DFT results

OFR2 run on half-Heusler zirconium nickel stannide [F-43m] finished: elastic constant C33 = 253 GPa, elastic constant C44 = 72.9 GPa, elastic constant C66 = 72.9 GPa
DFT-HSE06 run on VTiO4 [Pmma] (remark: doubtful: it includes the strain energy of another functional's geometry) finished: formation energy = -2.9 eV per atom